r2SCAN gives Sc3ZrAl8 (space group P3m1) an E_above_hull of 10 meV atom⁻¹, a cohesive energy Ec of 4.42 eV atom⁻¹, a N(EF) of 0.50 per eV per atom, a γ_bare of 14.3 mJ/(mol K²) and a density of 3.43 g/cm3.
r²SCAN+U gives MnTeO2 (space group R-3m) an E_above_hull of 190 meV atom⁻¹, a N(EF) of 0.28 per eV per atom, a γ_bare of 2.64 mJ/(mol K²), a density of 6.13 g/cm3 and a heat of formation with spin-orbit effects included of -1.316 eV atom⁻¹.
r²SCAN+rVV10 gives Sc4BiSb3 (space group I4/mmm) an E_above_hull of 5 meV atom⁻¹, a cohesive energy Ec of 4.53 eV atom⁻¹, a N(EF) of 0.15 per eV per atom, a γ_bare of 2.88 mJ/(mol K²), a density of 6.13 g/cm3 and a heat of formation with spin-orbit effects included of -1.058 eV atom⁻¹.
r2SCAN gives ScCo6P4 (space group P-6m2) an E_above_hull of 22 meV atom⁻¹, a cohesive energy Ec of 4.89 eV atom⁻¹, a N(EF) of 0.07 per eV per atom, a γ_bare of 1.8 mJ/(mol K²) and a density of 6.99 g/cm3.
r²SCAN+rVV10 predicts that K6VP4 (space group P63mc) has an E_above_hull of 22 meV atom⁻¹, a cohesive energy Ec of 2.77 eV atom⁻¹, a N(EF) of 0.88 per eV per atom, a γ_bare of 22.9 mJ/(mol K²) and a density of 2.01 g/cm3.
r2SCAN predicts that HfGeSi (space group Cmcm) has an E_above_hull of 61 meV atom⁻¹, a cohesive energy Ec of 5.48 eV atom⁻¹, a N(EF) of 0.23 per eV per atom, a γ_bare of 1.65 mJ/(mol K²), a density of 9.07 g/cm3 and a heat of formation with spin-orbit effects included of -0.509 eV atom⁻¹.
r2SCAN predicts that CaMgPt2Al2 (space group P-3m1) has an E_above_hull of 31 meV atom⁻¹, a cohesive energy Ec of 4.67 eV atom⁻¹, a N(EF) of 0.41 per eV per atom, a γ_bare of 5.76 mJ/(mol K²), a density of 7.43 g/cm3 and a heat of formation with spin-orbit effects included of -0.924 eV atom⁻¹.
PBEsol+DMFT gives MnFe (space group C2/m) an electronic specific heat coefficient of 8.132 mJ/(mol K²).
r2SCAN predicts that LaNi2Si3 (space group I4/mmm) has an E_above_hull of 100 meV atom⁻¹, a cohesive energy Ec of 5.16 eV atom⁻¹, a N(EF) of 0.51 per eV per atom, a γ_bare of 7.20 mJ/(mol K²) and a density of 5.77 g/cm3.
r2SCAN predicts that BaTiO3 (space group P21/m) has a constant-volume heat capacity at 50 K of 25.0 J/(mol K), a constant-volume heat capacity at 100 K of 49.0 J/(mol K), a constant-volume heat capacity at 200 K of 80.0 J/(mol K), a constant-volume heat capacity at 298 K of 97.0 J/(mol K), a constant-volume heat capacity at 600 K of 116.0 J/(mol K) and a constant-volume heat capacity at 1000 K of 121.5 J/(mol K). In experiments on BaTiO3 (P4mm), the heat capacity is 102.5 J/(mol K) (298 K).
r²SCAN+rVV10 predicts that La4SnSb2 (space group I-42d) has an E_above_hull of 1 meV atom⁻¹, a cohesive energy Ec of 4.92 eV atom⁻¹, a N(EF) of 1.09 per eV per atom, a γ_bare of 17.92 mJ/(mol K²), a density of 6.65 g/cm3 and a heat of formation with spin-orbit effects included of -1.209 eV atom⁻¹.
r2SCAN predicts that U2CoC2H (space group Immm) has an E_above_hull of 0.0 meV atom⁻¹, a cohesive energy Ec of 5.83 eV atom⁻¹, a N(EF) of 0.79 per eV per atom, a γ_bare of 11.10 mJ/(mol K²), a density of 12.38 g/cm3 and a heat of formation with spin-orbit effects included of -0.335 eV atom⁻¹.
r2SCAN predicts that Sc3RuPd2Ge3 (space group Amm2) has an E_above_hull of 9 meV atom⁻¹, a cohesive energy Ec of 5.17 eV atom⁻¹, a N(EF) of 0.45 per eV per atom, a γ_bare of 9.54 mJ/(mol K²) and a density of 7.31 g/cm3.
PBEsol+DMFT gives TiVPt2Se8 (space group P2/m) (on the lattice of ZrVPt2Se8) an electronic specific heat coefficient of 37.16 mJ/(mol K²).
PBEsol+DMFT predicts that WPd4 (space group I4/m) has an electronic specific heat coefficient of 9.725 mJ/(mol K²).
r²SCAN+rVV10 gives amorphous Sb0.21Te0.14S0.65 (remark: a learned potential made the glass) a vibrational entropy S_vib at 300 K of 4.49 k_B per atom and a zero-point vibrational energy of 32.9 meV atom⁻¹.
PBEsol+DMFT gives Ta4WMo(110) surface (space group P4/mmm) (4.5 Å film) an electronic specific heat coefficient of 18.246 mJ/(mol K²).
a learned potential, harmonic, at constant volume, without any electrons' part, on a structure that the potential relaxed and DFT didn't predicts that Bi3AlO6 (space group P21) has a harmonic heat capacity at 298 K by a learned potential of 202 J/(mol K).
r2SCAN predicts that FeSn in which nickel replaces 2 of 12 iron atoms has a volume change on formation from the elements of -6.69 %, a formation enthalpy ΔHf of -0.0153 eV/atom and an energy relative to competing phases of 0.032 eV/atom.
r2SCAN gives Ta2Ni2Au (space group P4/mbm) an E_above_hull of 58 meV atom⁻¹, a cohesive energy Ec of 5.93 eV atom⁻¹, a N(EF) of 0.84 per eV per atom, a γ_bare of 9.90 mJ/(mol K²), a density of 15.31 g/cm3 and a heat of formation with spin-orbit effects included of -0.221 eV atom⁻¹.
r2SCAN predicts that La7Ni2Te2 (space group Imm2) has an E_above_hull of 59 meV atom⁻¹, a cohesive energy Ec of 4.49 eV atom⁻¹, a N(EF) of 0.84 per eV per atom, a γ_bare of 21.9 mJ/(mol K²), a density of 6.53 g/cm3 and a heat of formation with spin-orbit effects included of -0.729 eV atom⁻¹.
PBEsol+DMFT predicts that W2TiS2Se4 (space group P3m1) (-3.6% uniaxial strain along [11-20]) has an electronic specific heat coefficient of 2.718 mJ/(mol K²).
PBEsol+DMFT gives a free-standing 2D crystal of Hf2ZrV2Se10 (space group C2/m) (1 layer) an electronic specific heat coefficient of 77.10 mJ/(mol K²).
r²SCAN, harmonic, at constant volume gives GdNi4B (space group P6/mmm) a constant-volume heat capacity at 298 K (r2SCAN, harmonic approximation) of 131.4 J/(mol K).
r2SCAN predicts that Ba4PdAg3 (space group Pmm2) has an E_above_hull of 8 meV atom⁻¹, a cohesive energy Ec of 2.95 eV atom⁻¹, a N(EF) of 0.72 per eV per atom, a γ_bare of 13.60 mJ/(mol K²) and a density of 5.84 g/cm3.
r²SCAN+rVV10 gives KCeVS4 (space group P21/m) an E_above_hull of 78 meV atom⁻¹, a cohesive energy Ec of 4.85 eV atom⁻¹, a N(EF) of 0.32 per eV per atom, a γ_bare of 5.18 mJ/(mol K²) and a density of 3.37 g/cm3.
r²SCAN+U predicts that InCr(BO3)2 (space group R-3) has a phonon entropy at 50 K of 4 J/(mol K), a phonon entropy at 100 K of 23 J/(mol K), a phonon entropy at 200 K of 78 J/(mol K), a phonon entropy at 298 K of 131 J/(mol K), a phonon entropy at 600 K of 259 J/(mol K) and a phonon entropy at 1000 K of 372 J/(mol K).
r2SCAN gives Co5GaAl2B2 (space group P4/mbm) an E_above_hull of 18 meV atom⁻¹, a cohesive energy Ec of 4.95 eV atom⁻¹, a N(EF) of 0.15 per eV per atom, a γ_bare of 3.6 mJ/(mol K²) and a density of 7.28 g/cm3.
PBEsol+DMFT gives TiGe (space group P4/mmm) an electronic specific heat coefficient of 3.042 mJ/(mol K²).
r2SCAN predicts that Pd8Si2Bi (space group C2/m) has an E_above_hull of 13 meV atom⁻¹, a cohesive energy Ec of 4.54 eV atom⁻¹, a N(EF) of 0.38 per eV per atom, a γ_bare of 9.8 mJ/(mol K²), a density of 10.74 g/cm3 and a heat of formation with spin-orbit effects included of -0.483 eV atom⁻¹.
r²SCAN+rVV10 gives amorphous Ge0.35Te0.27Se0.38 (remark: a learned potential made the glass) a vibrational entropy S_vib at 300 K of 5.14 k_B per atom and a zero-point vibrational energy of 25.0 meV atom⁻¹.
r2SCAN gives Sr2Ag4Zn3Sn (space group P-4m2) an E_above_hull of 82 meV atom⁻¹, a cohesive energy Ec of 2.52 eV atom⁻¹, a N(EF) of 0.44 per eV per atom, a γ_bare of 10.3 mJ/(mol K²), a density of 6.80 g/cm3 and a heat of formation with spin-orbit effects included of -0.242 eV atom⁻¹.